First-principles data

At the r²SCAN level, monoclinic chromium tetraphosphide (Cc, monoclinic) shows a free-carrier plasma frequency of 1.82 eV, a root mean square (RMS) electron velocity on the Fermi surface of 2.72 ×10⁵ m/s, a ρ·λ of 47.4 ×10⁻¹⁶ Ω m², a minimum plasma frequency of 0.74 eV, a Drude plasma energy (maximum over directions) of 2.40 eV and a ρλ product along the best axis of 29.2 ×10⁻¹⁶ Ω m².
At the r²SCAN level, orthorhombic Pt₆PdNi₅ (Cmmm, orthorhombic) shows a free-carrier plasma frequency of 5.97 eV, a root mean square (RMS) electron velocity on the Fermi surface of 4.61 ×10⁵ m/s, a ρ·λ of 7.49 ×10⁻¹⁶ Ω m², a minimum plasma frequency of 5.25 eV, a Drude plasma energy (maximum over directions) of 6.45 eV and a ρλ product along the best axis of 6.68 ×10⁻¹⁶ Ω m².
According to r²SCAN, Zr3Rh2PdZnIn2 (Amm2) has a free-carrier plasma frequency of 3.05 eV, a root mean square (RMS) electron velocity on the Fermi surface of 3.23 ×10⁵ m/s, a ρ·λ of 18.7 ×10⁻¹⁶ Ω m², a minimum plasma frequency of 2.08 eV, a Drude plasma energy (maximum over directions) of 4.34 eV and a ρλ product along the best axis of 10.1 ×10⁻¹⁶ Ω m².
According to r²SCAN, tetragonal Co₅TiMg₂B₂ (P4/mbm, tetragonal) has a free-carrier plasma frequency of 3.10 eV, a root mean square (RMS) electron velocity on the Fermi surface of 3.64 ×10⁵ m/s, a ρ·λ of 20.1 ×10⁻¹⁶ Ω m², a minimum plasma frequency of 2.49 eV, a Drude plasma energy (maximum over directions) of 4.05 eV and a ρλ product along the best axis of 12.6 ×10⁻¹⁶ Ω m².
At the r²SCAN level, tetragonal CuCo₂MnN (P4/mmm, tetragonal) shows a free-carrier plasma frequency of 4.11 eV, a root mean square (RMS) electron velocity on the Fermi surface of 3.44 ×10⁵ m/s, a ρ·λ of 10.9 ×10⁻¹⁶ Ω m², a minimum plasma frequency of 3.05 eV, a Drude plasma energy (maximum over directions) of 5.65 eV and a ρλ product along the best axis of 5.49 ×10⁻¹⁶ Ω m².
At the r²SCAN level, orthorhombic SnNiLu (Pnma, orthorhombic) shows a free-carrier plasma frequency of 3.86 eV, a root mean square (RMS) electron velocity on the Fermi surface of 4.96 ×10⁵ m/s, a ρ·λ of 17.2 ×10⁻¹⁶ Ω m², a minimum plasma frequency of 3.44 eV, a Drude plasma energy (maximum over directions) of 4.55 eV and a ρλ product along the best axis of 12.1 ×10⁻¹⁶ Ω m².
At the r²SCAN level, monoclinic WVAs₄ (Cm, monoclinic) shows a free-carrier plasma frequency of 2.45 eV, a root mean square (RMS) electron velocity on the Fermi surface of 3.79 ×10⁵ m/s, a ρ·λ of 32.7 ×10⁻¹⁶ Ω m², a minimum plasma frequency of 1.88 eV, a Drude plasma energy (maximum over directions) of 3.15 eV and a ρλ product along the best axis of 21.6 ×10⁻¹⁶ Ω m².
According to r2SCAN+rVV10, CaLaTe2 (R-3m) has a free-carrier plasma frequency of 3.52 eV, a root mean square (RMS) electron velocity on the Fermi surface of 5.71 ×10⁵ m/s, a ρ·λ of 23.7 ×10⁻¹⁶ Ω m², a minimum plasma frequency of 3.16 eV, a Drude plasma energy (maximum over directions) of 3.68 eV and a ρλ product along the best axis of 21.9 ×10⁻¹⁶ Ω m².
At the r²SCAN level, La2Co2Zn (C2/c) shows a free-carrier plasma frequency of 1.89 eV, a root mean square (RMS) electron velocity on the Fermi surface of 2.22 ×10⁵ m/s, a ρ·λ of 33.5 ×10⁻¹⁶ Ω m², a minimum plasma frequency of 1.70 eV, a Drude plasma energy (maximum over directions) of 2.21 eV and a ρλ product along the best axis of 26.8 ×10⁻¹⁶ Ω m².
At the r²SCAN level, tetragonal Mg₂LaGe (P4/mmm, tetragonal) shows a free-carrier plasma frequency of 4.89 eV, a root mean square (RMS) electron velocity on the Fermi surface of 7.48 ×10⁵ m/s, a ρ·λ of 15.9 ×10⁻¹⁶ Ω m², a minimum plasma frequency of 4.87 eV, a Drude plasma energy (maximum over directions) of 4.91 eV and a ρλ product along the best axis of 15.6 ×10⁻¹⁶ Ω m².
According to r²SCAN, cubic Pd₁₀CaP₃ (Fm3̄m, cubic) has a free-carrier plasma frequency of 2.11 eV, a root mean square (RMS) electron velocity on the Fermi surface of 3.57 ×10⁵ m/s and a ρ·λ of 46.7 ×10⁻¹⁶ Ω m².
According to r²SCAN, rhombohedral Co₃NiAs₃S₅ (R3, rhombohedral) has a free-carrier plasma frequency of 1.84 eV, a root mean square (RMS) electron velocity on the Fermi surface of 2.57 ×10⁵ m/s, a ρ·λ of 41.9 ×10⁻¹⁶ Ω m², a minimum plasma frequency of 1.82 eV, a Drude plasma energy (maximum over directions) of 1.86 eV and a ρλ product along the best axis of 41.0 ×10⁻¹⁶ Ω m².
At the r²SCAN level, tetragonal ordered YPd₂In₀.₅Ga₁.₅ (P4̄m2, tetragonal) shows a free-carrier plasma frequency of 4.78 eV, a root mean square (RMS) electron velocity on the Fermi surface of 5.58 ×10⁵ m/s, a ρ·λ of 12.7 ×10⁻¹⁶ Ω m², a minimum plasma frequency of 3.95 eV, a Drude plasma energy (maximum over directions) of 5.15 eV and a ρλ product along the best axis of 10.7 ×10⁻¹⁶ Ω m².
According to r²SCAN, orthorhombic GaAu₈Sc₂ (Immm, orthorhombic) has a free-carrier plasma frequency of 4.55 eV, a root mean square (RMS) electron velocity on the Fermi surface of 7.44 ×10⁵ m/s, a ρ·λ of 18.7 ×10⁻¹⁶ Ω m², a minimum plasma frequency of 3.06 eV, a Drude plasma energy (maximum over directions) of 5.34 eV and a ρλ product along the best axis of 13.7 ×10⁻¹⁶ Ω m².
At the r²SCAN level, monoclinic AuAg₂Pt (C2/m, monoclinic) shows a free-carrier plasma frequency of 6.74 eV, a root mean square (RMS) electron velocity on the Fermi surface of 9.23 ×10⁵ m/s, a ρ·λ of 10.4 ×10⁻¹⁶ Ω m², a minimum plasma frequency of 6.50 eV, a Drude plasma energy (maximum over directions) of 7.12 eV and a ρλ product along the best axis of 8.39 ×10⁻¹⁶ Ω m².
At the r²SCAN level, orthorhombic AlNb₃B₄ (Pmmm, orthorhombic) shows a free-carrier plasma frequency of 4.53 eV, a root mean square (RMS) electron velocity on the Fermi surface of 4.07 ×10⁵ m/s, a ρ·λ of 11.2 ×10⁻¹⁶ Ω m², a minimum plasma frequency of 2.93 eV, a Drude plasma energy (maximum over directions) of 5.17 eV and a ρλ product along the best axis of 8.42 ×10⁻¹⁶ Ω m².
At the r²SCAN level, Fe5ZnGa2 (I4/mmm) shows a free-carrier plasma frequency of 4.70 eV, a root mean square (RMS) electron velocity on the Fermi surface of 4.90 ×10⁵ m/s, a ρ·λ of 12.9 ×10⁻¹⁶ Ω m², a minimum plasma frequency of 4.69 eV, a Drude plasma energy (maximum over directions) of 4.70 eV and a ρλ product along the best axis of 12.1 ×10⁻¹⁶ Ω m².
According to r²SCAN, orthorhombic MnNdSi₂ (Cmcm, orthorhombic) has a free-carrier plasma frequency of 1.81 eV, a root mean square (RMS) electron velocity on the Fermi surface of 2.76 ×10⁵ m/s, a ρ·λ of 44.5 ×10⁻¹⁶ Ω m², a minimum plasma frequency of 1.52 eV, a Drude plasma energy (maximum over directions) of 2.07 eV and a ρλ product along the best axis of 34.1 ×10⁻¹⁶ Ω m².
At the r²SCAN level, hexagonal Au₂Ca (P6₃/mmc, hexagonal) shows a free-carrier plasma frequency of 5.35 eV, a root mean square (RMS) electron velocity on the Fermi surface of 9.03 ×10⁵ m/s, a ρ·λ of 16.1 ×10⁻¹⁶ Ω m², a minimum plasma frequency of 4.62 eV, a Drude plasma energy (maximum over directions) of 5.68 eV and a ρλ product along the best axis of 14.7 ×10⁻¹⁶ Ω m².
At the r²SCAN level, rhombohedral Sn₂NbTa₄ (R3̄m, rhombohedral) shows a free-carrier plasma frequency of 3.36 eV, a root mean square (RMS) electron velocity on the Fermi surface of 3.53 ×10⁵ m/s, a ρ·λ of 16.9 ×10⁻¹⁶ Ω m², a minimum plasma frequency of 3.18 eV, a Drude plasma energy (maximum over directions) of 3.44 eV and a ρλ product along the best axis of 15.8 ×10⁻¹⁶ Ω m².
At the r²SCAN level, monoclinic AgIrBa₄ (C2/c, monoclinic) shows a free-carrier plasma frequency of 1.24 eV, a root mean square (RMS) electron velocity on the Fermi surface of 2.66 ×10⁵ m/s, a ρ·λ of 91.2 ×10⁻¹⁶ Ω m², a minimum plasma frequency of 1.19 eV, a Drude plasma energy (maximum over directions) of 1.32 eV and a ρλ product along the best axis of 77.8 ×10⁻¹⁶ Ω m².
According to r²SCAN, orthorhombic InCuCa (Pnma, orthorhombic) has a free-carrier plasma frequency of 3.68 eV, a root mean square (RMS) electron velocity on the Fermi surface of 5.64 ×10⁵ m/s, a ρ·λ of 21.7 ×10⁻¹⁶ Ω m², a minimum plasma frequency of 3.09 eV, a Drude plasma energy (maximum over directions) of 4.00 eV and a ρλ product along the best axis of 17.7 ×10⁻¹⁶ Ω m².
According to r²SCAN, tetragonal ordered Zr₀.₇₅Ti₀.₂₅Zn (P4/mmm, tetragonal) has a free-carrier plasma frequency of 1.60 eV, a root mean square (RMS) electron velocity on the Fermi surface of 3.10 ×10⁵ m/s, a ρ·λ of 62.5 ×10⁻¹⁶ Ω m², a minimum plasma frequency of 1.36 eV, a Drude plasma energy (maximum over directions) of 1.71 eV and a ρλ product along the best axis of 56.1 ×10⁻¹⁶ Ω m².
At the r²SCAN level, tetragonal Ga₅RhSc (P4/mmm, tetragonal) shows a free-carrier plasma frequency of 5.26 eV, a root mean square (RMS) electron velocity on the Fermi surface of 8.12 ×10⁵ m/s, a ρ·λ of 14.9 ×10⁻¹⁶ Ω m², a minimum plasma frequency of 4.48 eV, a Drude plasma energy (maximum over directions) of 5.61 eV and a ρλ product along the best axis of 13.3 ×10⁻¹⁶ Ω m².
At the r²SCAN level, monoclinic Pt₂IrCoLa₈ (P2/m, monoclinic) shows a free-carrier plasma frequency of 2.46 eV, a root mean square (RMS) electron velocity on the Fermi surface of 3.32 ×10⁵ m/s, a ρ·λ of 29.1 ×10⁻¹⁶ Ω m², a minimum plasma frequency of 2.07 eV, a Drude plasma energy (maximum over directions) of 3.07 eV and a ρλ product along the best axis of 19.2 ×10⁻¹⁶ Ω m².
At the r²SCAN level, Mg3Au2Sn (P4/mmm) shows a free-carrier plasma frequency of 8.28 eV, a root mean square (RMS) electron velocity on the Fermi surface of 13.2 ×10⁵ m/s, a ρ·λ of 9.85 ×10⁻¹⁶ Ω m², a minimum plasma frequency of 7.18 eV, a Drude plasma energy (maximum over directions) of 8.78 eV and a ρλ product along the best axis of 8.96 ×10⁻¹⁶ Ω m².
According to r²SCAN, tetragonal Pt₃RuCa₂Ge₄ (P4̄m2, tetragonal) has a free-carrier plasma frequency of 4.08 eV, a root mean square (RMS) electron velocity on the Fermi surface of 5.46 ×10⁵ m/s, a ρ·λ of 17.4 ×10⁻¹⁶ Ω m², a minimum plasma frequency of 2.85 eV, a Drude plasma energy (maximum over directions) of 4.57 eV and a ρλ product along the best axis of 13.8 ×10⁻¹⁶ Ω m².
At the r²SCAN level, cubic GaZnY₂ (Fm3̄m, cubic) shows a free-carrier plasma frequency of 3.52 eV, a root mean square (RMS) electron velocity on the Fermi surface of 4.10 ×10⁵ m/s and a ρ·λ of 17.5 ×10⁻¹⁶ Ω m².
At the r²SCAN level, HfZr2Ir2CuAl3 (Amm2) shows a free-carrier plasma frequency of 3.50 eV, a root mean square (RMS) electron velocity on the Fermi surface of 5.51 ×10⁵ m/s, a ρ·λ of 25.5 ×10⁻¹⁶ Ω m², a minimum plasma frequency of 1.23 eV, a Drude plasma energy (maximum over directions) of 5.79 eV and a ρλ product along the best axis of 9.95 ×10⁻¹⁶ Ω m².
According to r²SCAN, tetragonal AgMoZr₆ (I4/mmm, tetragonal) has a free-carrier plasma frequency of 3.63 eV, a root mean square (RMS) electron velocity on the Fermi surface of 3.28 ×10⁵ m/s, a ρ·λ of 13.1 ×10⁻¹⁶ Ω m², a minimum plasma frequency of 3.21 eV, a Drude plasma energy (maximum over directions) of 3.83 eV and a ρλ product along the best axis of 12.0 ×10⁻¹⁶ Ω m².
According to r2SCAN+U, rhombohedral VMn₆O₁₂ (R3̄, rhombohedral) has a free-carrier plasma frequency of 0.96 eV, a root mean square (RMS) electron velocity on the Fermi surface of 1.06 ×10⁵ m/s, a ρ·λ of 63.0 ×10⁻¹⁶ Ω m², a minimum plasma frequency of 0.95 eV, a Drude plasma energy (maximum over directions) of 0.96 eV and a ρλ product along the best axis of 62.7 ×10⁻¹⁶ Ω m².
At the r²SCAN level, Mg15Mn (P-6m2) shows a free-carrier plasma frequency of 4.99 eV, a root mean square (RMS) electron velocity on the Fermi surface of 7.43 ×10⁵ m/s, a ρ·λ of 16.0 ×10⁻¹⁶ Ω m², a minimum plasma frequency of 4.53 eV, a Drude plasma energy (maximum over directions) of 5.21 eV and a ρλ product along the best axis of 14.7 ×10⁻¹⁶ Ω m².